Simulation summary

With PBEsol, we obtain for cubic IrCd2 in Fm-3m a softest optical mode frequency at q = 0 (negative if unstable) of 138.2 cm^-1, an average linear thermal expansion coefficient at 300 K of 9.975 ppm/K, a Grüneisen parameter at 300 K of 1.664, an isobaric heat capacity C_p at T = 300 K of 74.76 J/(mol K) and a S(298.15 K) of 129.42 J/(mol K).

Calculations on orthorhombic BAl2N3 in Cmc21 with PET-OMAD-S (machine-learned potential) yield a softest optical mode frequency at q = 0 (negative if unstable) of 268.4 cm^-1, an average linear thermal expansion coefficient at 300 K of 2.856 ppm/K, a Grüneisen parameter at 300 K of 0.784, an isobaric heat capacity C_p at T = 300 K of 82.08 J/(mol K) and a S(298.15 K) of 50.142 J/(mol K).